Q: What does PBEsol give for In₅PSb₄ (I4̄, tetragonal)?
A: The conventional cell volume (20 atoms) is 650.6 Å³.

Task: estimate the r²SCAN result for Rb3Ba5TiNb3O15(O2) (P1).
Answer: unit cell volume (Z = 1) 529.2 Å³ and volume per atom 18.25 Å³

Q: What does BLYP give for YCuSe2 (P2/m)?
A: The cell volume V is 201.3 Å³ and the number of formula units Z is 2.

Task: estimate the r²SCAN+U result for VClF₂ (P4₂/mnm, tetragonal).
Answer: volume of the unit cell 240.2 Å³ and number of atoms in the cell 16

Q: What does rev-vdW-DF2 give for YTlSe₃ (R3m, rhombohedral)?
A: The volume of the conventional unit cell (hexagonal axes, Z = 3) is 438.2 Å³ and the volume per atom is 29.21 Å³.

Task: estimate the r²SCAN result for SrAl₂ (I4₁/amd, tetragonal).
Answer: unit cell volume (Z = 4) 331.0 Å³

Q: What does LDA give for SnMoS₄ (Cm, monoclinic)?
A: The unit cell volume is 227.2 Å³, the number of formula units Z is 2 and the volume per atom is 18.93 Å³.

Task: estimate the PBEsol result for ideal beta-cristobalite GeO2 (Fd-3m).
Answer: conventional cell volume 502.1 Å³, number of atoms in the cell 24 and volume per atom 20.92 Å³

Q: What does r²SCAN give for PbBi6O8(SO4)3 (P-1)?
A: The volume of the conventional unit cell is 784.8 Å³ and the number of atoms in the cell is 60.

Q: What does EAM (force field) give for Co₃Pd₂Pt₃ (P3m1, trigonal)?
A: The unit cell volume (8 atoms) is 107.0 Å³.

Task: estimate the PBEsol result for CaPbTe₂ (P4/mmm, tetragonal).
Answer: volume of the unit cell (4 atoms) 129.7 Å³ and volume per atom 32.43 Å³

Task: estimate the r²SCAN+U result for RbCuO (Cmcm, orthorhombic).
Answer: cell volume 280.4 Å³, number of atoms in the cell 12 and volume per atom 23.37 Å³

Task: estimate the HSE06 result for InGa₅AlP₇ (R3m, rhombohedral).
Answer: volume of the unit cell (hexagonal axes, 42 atoms) 887.9 Å³ and volume per atom 21.14 Å³

Task: estimate the PET-MAD-S 1.6 (machine-learned potential) result for In₂AlP₃ (P3m1, trigonal).
Answer: unit cell volume 143.5 Å³ and number of atoms in the cell 6

Task: estimate the r²SCAN+U result for NiPd(BO3)2 (R-3).
Answer: unit cell volume (hexagonal axes, 30 atoms) 269.7 Å³

Task: estimate the PBE result for TiVCN (P3m1, trigonal).
Answer: volume of the conventional unit cell (Z = 1) 38.49 Å³

Q: What does rev-vdW-DF2 give for hexagonal magnesium boron nitride?
A: The conventional cell volume is 178.8 Å³, the number of formula units Z is 2 and the volume per atom is 12.77 Å³.

Q: What does PBEsol give for InGa₂AsSb₂ (I4̄m2, tetragonal)?
A: The cell volume (Z = 2) is 341.1 Å³.

Task: estimate the r²SCAN+SOC result for ZrW₂ (P6₃/mmc, hexagonal).
Answer: unit cell volume 222.4 Å³ and number of atoms in the cell 12

Task: estimate the RPBE result for SnZnS2 (P4/mmm).
Answer: cell volume 81.06 Å³ and number of formula units Z 1

Task: estimate the LDA result for InGaN2 (P-4m2).
Answer: cell volume V 52.54 Å³, number of formula units Z 1 and volume per atom 13.14 Å³

Q: What does r²SCAN give for Y₈Ir₂₄B₅ (Pm3̄m, cubic)?
A: The unit cell volume (Z = 1) is 562.4 Å³.

Task: estimate the r²SCAN result for Mg4Au3Bi (R-3m).
Answer: cell volume V (hexagonal axes, Z = 3) 482.6 Å³

Task: estimate the r²SCAN+SOC result for BaSr3Ni4Si4 (I4mm).
Answer: unit cell volume 587.3 Å³, number of formula units Z 2 and volume per atom 24.47 Å³

Q: What does PBEsol give for Nb2Fe (I4/mmm)?
A: The cell volume V is 91.45 Å³, the number of atoms in the cell is 6 and the volume per atom is 15.24 Å³.

Task: estimate the r²SCAN result for ScRuCuSn (F4̄3m, cubic).
Answer: unit cell volume 261.7 Å³, number of formula units Z 4 and volume per atom 16.35 Å³

Task: estimate the PET-MAD-S 1.6 (machine-learned potential) result for AuAg (P63/mmc).
Answer: cell volume V (Z = 2) 84.37 Å³

Task: estimate the PBEsol result for SrLiSb (P63/mmc).
Answer: cell volume (Z = 2) 163.2 Å³

Task: estimate the HSE06 result for zircon lutetium orthovanadate.
Answer: volume of the unit cell (24 atoms) 307.4 Å³ and volume per atom 12.81 Å³

Q: What does r²SCAN give for cesium permanganate (F4̄3m, cubic)?
A: The unit-cell volume (Z = 4) is 497.0 Å³.

Q: What does r²SCAN+rVV10 give for Be(SCN)₂ (P3m1, trigonal)?
A: The unit cell volume is 101.5 Å³ and the number of formula units Z is 1.

Task: estimate the PBE+D4 result for AuCu₂AsSe₂S₂ (Cmm2, orthorhombic).
Answer: volume of the unit cell 337.8 Å³ and number of atoms in the cell 16